Task: estimate the r²SCAN+rVV10 result for CuZn2InSe4 (I-42m).
Answer: mass per unit volume 5.57 g cm⁻³, energy relative to competing phases 5 meV/atom and cohesive energy of the solid 3.30 eV/atom

Q: What does r²SCAN give for Te on Al's site in amorphous Al2O3 (mean over sites, Fermi level at the valence band's top, against trigonal Te and fcc Al) (remark: the same calculation in HSE06 failed its lab check; a learned potential made the glass)?
A: The defect formation enthalpy in charge state +3 is 6.06 eV, the defect formation enthalpy in charge state +2 is 5.96 eV, the defect formation enthalpy in charge state +1 is 5.57 eV and the defect formation enthalpy in charge state 0 is 8.39 eV.

Task: estimate the r²SCAN with HSE06 band edges result for substitutional La on the Ba site in BaPd(SO4)2 (C2/m).
Answer: zero-phonon line for hole capture in charge state 0 2.08 eV, Franck–Condon relaxation energy on hole trapping by the 0 charge state 1.24 eV, ⟨ħω⟩ (h⁺ capture, initial q = 0) 61 meV, lower bound on the Huang–Rhys factor S for hole capture in charge state 0 20.4, classical nonradiative hole-trapping barrier (defect charge 0 before capture) 0.14 eV and luminescence peak if a centre of charge 0 captures a hole radiatively 0.84 eV

Task: estimate the r²SCAN with HSE06 band edges result for Li on Zn's site in Zn2OS (I-42d) (remark: further charges may be stable).
Answer: number of unpaired electrons per defect of charge 0 1 and number of unpaired electrons per defect of charge -1 0.00

Q: What does r²SCAN give for NbW2Ir3 (P4/mmm)?
A: The shear modulus is 175 GPa, the elastic modulus (E) is 446 GPa, the Poisson ratio is 0.27, the mass per unit volume is 18.9 g cm⁻³, the bulk modulus (K) is 328 GPa and the universal anisotropy index A^U is 0.69.

Q: What does GGA-PBEsol give for MnNi6Zn (P4/mmm)?
A: The formation energy from the elements is -0.11 eV/atom.

Task: estimate the r²SCAN+rVV10 with HSE06 band edges result for substitutional Mn on the Sn site in K2Au2SnS4 (P-1) (at the allowed chemical potentials that minimize its formation energy).
Answer: defect formation energy ΔH_D,q (q = -1, E_F = E_V) 1.99 eV, defect formation energy ΔH_D,q (q = -2, E_F = E_V) 4.03 eV and defect formation energy ΔH_D,q (q = -3, E_F = E_V) 7.38 eV

Q: What does r²SCAN give for wurtzite ZnS (300 K)?
A: The 3rd-order/2nd-order force ratio in percent for thermal displacements with classical statistics is 20, the four-phonon scattering as a percentage of all scattering of heat-carrying phonons is 21 and the 100 × κ_C/(κ_P + κ_C) is 0.00.

Q: What does r²SCAN give for Hf3Mo2Ga3 (P63/mcm)?
A: The mean imaginary dielectric constant ε₂ due to interband transitions at wavelengths of 800 to 2500 nm is 32.

Q: What does r²SCAN give for KIr2F11 (I4/mcm)?
A: The calculated electronic band gap is 0.36 eV.

Task: estimate the r²SCAN result for β-TeO3.
Answer: lattice dilation term of the bandgap temperature coefficient at 300 K -0.19 meV/K, zero-point lattice expansion (ZPLE) contribution to the band gap ZPR -76 meV and ΔE_g(300 K) from thermal expansion (incl. zero-point) -103 meV

Task: estimate the r²SCAN result for LaIr2Al9 (I4_1/amd).
Answer: real part of the relative permittivity at 633 nm 0.44 and imaginary relative permittivity (2nk) at 633 nm 27

Task: estimate the r²SCAN result for TiCoPt2 (P4/mmm).
Answer: color coordinate L* 83, CIE 1976 a* coordinate 0.00, b* -1 and C*_ab 1

Q: What does Stillinger-Weber (force field) give for Hg2Zn3Se2Te3 (R3m)?
A: The G_Hill is 20.13 GPa, the Hill-averaged Young's modulus is 53.75 GPa, the elastic tensor component C11 is 77.98 GPa, the elastic tensor component C12 is 39.55 GPa, the elastic tensor component C13 is 40.12 GPa and the elastic tensor component C33 is 95.24 GPa.

Q: What does r²SCAN give for orthorhombic CoTe2 (Pnnm)?
A: The Co-projected ⟨ω_ph⟩ is 181 cm⁻¹ and the Te-projected ⟨ω_ph⟩ is 119 cm⁻¹.

Q: What does r²SCAN give for Pd substituting for Ru in RuNi7 (Fm-3m) (1 in 4)?
A: The a-axis length is 7.084 angstrom, the average distance from the impurity site to the 12 nearest atoms is 2.525 angstrom and the volumetric strain based on volume per atom is -0.004 %.